Calculated properties

* C12H10CdN6O3 in P-1: r2SCAN+rVV10 mean Bader effective charge QB of Cd 1.33 e, mean Bader effective charge QB of C 0.40 e, mean Bader effective charge QB of O -1.26 e, mean Bader effective charge QB of N -0.74 e, mean Bader effective charge QB of H 0.21 e
* Rb2LiBaBr5 in Cmc21: r2SCAN+rVV10 mean Bader effective charge QB of Rb 0.84 e, mean Bader effective charge QB of Li 0.90 e, mean Bader effective charge QB of Ba 1.55 e, mean Bader effective charge QB of Br -0.83 e
* As4Rb2Zn5 in Cmcm: r2SCAN mean Bader effective charge QB of Rb 0.76 e, mean Bader effective charge QB of Zn 0.54 e, mean Bader effective charge QB of As -1.05 e
* C3H9Cl2N5 in P-1: r2SCAN+rVV10 mean Bader effective charge QB of C 0.71 e, mean Bader effective charge QB of H 0.45 e, mean Bader effective charge QB of N -0.94 e, mean Bader effective charge QB of Cl -0.75 e
* C26H24CuF2N4O8 in P-1: r2SCAN+rVV10 mean Bader effective charge QB of N -1.33 e, mean Bader effective charge QB of H 0.25 e, mean Bader effective charge QB of Cu 1.20 e, mean Bader effective charge QB of C 0.36 e, mean Bader effective charge QB of O -1.25 e, mean Bader effective charge QB of F -0.69 e
* C7H17NaO10 in P21: r2SCAN+rVV10 mean Bader effective charge QB of Na 0.90 e, mean Bader effective charge QB of H 0.39 e, mean Bader effective charge QB of C 0.69 e, mean Bader effective charge QB of O -1.23 e
* Ba2H6Ru in Fm-3m: r2SCAN mean Bader effective charge QB of Ba 1.46 e, mean Bader effective charge QB of Ru 0.13 e, mean Bader effective charge QB of H -0.51 e
* VCrRh6 in P-6m2: r2SCAN mean Bader effective charge QB of V 1.28 e, mean Bader effective charge QB of Cr 1.01 e, mean Bader effective charge QB of Rh -0.38 e